DFT results

## monoclinic HfO$_{2}$, pair made of Ca on the Hf site and Ca on the Hf site (Ca$_{Hf}$–Ca$_{Hf}$)
HSE06 hybrid DFT results
remark: the host may rearrange around Ca_Hf–Ca_Hf(0)
net spin moment (charge 0): 0 μB